SbGaO3 (Pcca)
functional: r2SCAN+D3(BJ)-ATM
ΔHf: -1.71 eV per atom

Sr2Au6SnSi (strontium gold tin silicide) (Pmmn), Sn-119 Mossbauer data
functional: DFT-r2SCAN
Sn isomer shift relative to CaSnO3 or SnO2: 1.65 mm/s
Sn quadrupole splitting: 0.42 mm/s
Vzz(Sn): -4.83 ×10²¹ V/m²
Sn-site field-gradient asymmetry parameter: 0.59

MgV2O6 (magnesium vanadium oxide) (C2/m), -2.4% biaxial strain in (010), no Poisson relaxation
functional: PET-OMat-S (machine-learned potential)
wavenumber of the lowest-lying optical phonon at the Brillouin zone centre (negative if imaginary): 106.7 1/cm

Ra2ScNpO6 (radium scandium neptunium oxide) (Fm-3m)
functional: r2SCAN+U
distance to the convex hull: 0.0 meV atom⁻¹
theoretical density: 8.74 g/cm3

fergusonite LuNbO4 (C2/c), lutetium 4d5/2 core state
functional: DFT-HSE06
binding energy below the valence band edge: 187.76 eV

kesterite Cu2Se4SnZn (I-4), +0.5% biaxial strain parallel to (100)
functional: PET-OMat-S (machine-learned potential)
wavenumber of the lowest-lying optical phonon at the Brillouin zone centre (negative if imaginary): 57.77 1/cm

cubic BaFeO3 (Pm-3m), boron-on-oxygen substitution, 1/24 substitution
functional: DFT-r2SCAN
remark: doubtful
ΔE_sub: -2.66 eV

Nb0.233W0.767B (Cmcm), random substitutional alloy
functional: DFT-r2SCAN
ΔHf: -0.49 eV per atom

Ca5Ir3O12 (calcium iridium oxide) (P-62m)
functional: DFT-r2SCAN
magnetization: 0.079 T
spin polarization P at the Fermi energy: -35 %

C12H12Eu2O16 (P-1)
functional: r2SCAN+rVV10
number of 5d electrons per europium atom in filled states: 1.1
VBM-referenced center of mass of the occupied Eu 5d partial DOS: -3.74 eV
number of 4f electrons per europium atom in filled states: 6.2
VBM-referenced center of mass of the occupied Eu 4f partial DOS: -0.92 eV
number of 1s electrons per hydrogen atom in filled states: 0.5
VBM-referenced center of mass of the occupied H 1s partial DOS: -6.46 eV

F12PRb6 (R-3)
functional: DFT-r2SCAN
distance to the convex hull: 77 meV atom⁻¹
cohesive energy of the solid: 3.70 eV per atom
theoretical density: 2.85 g/cm3

RbPu2Br5 (rubidium plutonium bromide) (I4/mcm)
functional: r2SCAN+rVV10
V/N: 30.4 Å^3/atom